Computed values

* Ca4YS5 (space group I4/mmm): r²SCAN volume-specific absorption cross-section σ_abs/V of a small sphere in H₂O (400–700 nm) 1.8 μm²/μm³, volume-specific absorption cross-section σ_abs/V of a small sphere in H₂O (700–1350 nm) 24 μm²/μm³
* BaSrNH (space group P63mc): HSE06+BSE binding energy E_b of the lowest-energy direct exciton 0.412 eV, energy of the first bright exciton 2.214 eV
* C10H14Cu2I2N4Se2 (space group P21/c), Cu vacancy, in equilibrium with the phases into which the crystal would decompose: r2SCAN+rVV10 with HSE06 band edges (remark: further charges may be stable) formation energy with the Fermi level at midgap -0.76 eV
* trigonal BaSb2O6 (barium antimonate) (space group P-31m, #162), Mo(Sb): HSE06 transition level ε(+/0) measured from the VBM 2.77 eV, transition level ε(+/0) measured down from the CBM 2.06 eV
* HfO2 (space group C2/m), (110) surface, 8.9 Å film: LDA (remark: doubtful: it includes the strain energy of another functional's geometry) surface energy σ 1.1 J m-2
* hexagonal Cu6AlGe (space group P-6m2, #187): r²SCAN e-ph resistivity at 300 K (I ∥ ab) 7.151 μΩ cm, ρ_c (phonon-limited, 300 K) 5.432 μΩ cm, EPC constant λ 0.303, electron MFP at 300 K 13.94 nm
* amorphous germanium-antimony-tellurium-selenium (27 at.% Ge, 10 at.% Sb, 29 at.% Te and 34 at.% Se): r2SCAN+rVV10 (remark: a learned potential made the glass) harmonic heat capacity at 500 K 0.257 J g⁻¹ K⁻¹, harmonic heat capacity at 600 K 0.258 J g⁻¹ K⁻¹
* trigonal TlSnGaF6 (space group P3, #143): PBEsol lowest optical-branch frequency at the BZ center (negative for an imaginary mode) 50.53 cm⁻¹, average electronic part of the relative permittivity 2.931, directionally averaged long-wavelength refractive index 1.712, optical anisotropy Δn (n_e − n_o) -0.079
* orthorhombic CoPS (cobalt phosphosulfide) (space group Pmn2_1, #31): r²SCAN unit-cell edge length a 3.373 Å, length of lattice vector b 4.439 Å, c 5.390 Å, volumetric mass density 5.019 g/cm³, mean NN distance 2.190 Å, separation of the closest pair of atoms 2.176 Å; vs measured: CoPS (pyrite-type derivative, tetragonal): density 5.08 g/cm³ (298 K, X-ray density)
* ScNiSb(100) with an indium arsenide (100) overlayer, lattice match 3: r2SCAN+rVV10 work of separation (WoS) 2.06 J m-2, minimum distance across the interface d_min 2.37 Å, interface dipole Δ 0.284 eV
* amorphous Hf25.6Si5.7Al2.4O66.3: r2SCAN+rVV10 (remark: a learned potential made the glass) minimum thermal conductivity κ_min at 300 K from the Cahill model 0.92 W/m·K, high-temperature amorphous limit of thermal conductivity (Cahill–Pohl) 1.0 W/m·K, longitudinal sound velocity 4.77 km s⁻¹, transverse acoustic velocity 2.53 km s⁻¹
* half-Heusler TiPdSn (space group F-43m), temperature: 300, doping: 20: a constant relaxation time in r2SCAN with spin-orbit coupling constant-relaxation-time thermoelectric power for 10²⁰ electrons/cm³ at 300 K -211 μV K⁻¹, Seebeck coefficient at 300 K and a hole concentration of 10²⁰ cm⁻³ in the constant relaxation time approximation 247 μV K⁻¹